Simulation summary

At the r²SCAN level, Ba2FeNbO6 (space group P4/mmm) shows a magnetic moment of 0.00 μB per atom.